## TaFe4Cu (F-43m)
r²SCAN results
energy above hull: 128 meV/atom
cohesive energy: 5.00 eV/atom
states at Fermi level: 1.17 per eV per atom
unenhanced Sommerfeld coefficient: 16.56 mJ/(mol K²)
density: 10.34 g/cm³
formation energy with spin-orbit coupling: 0.084 eV/atom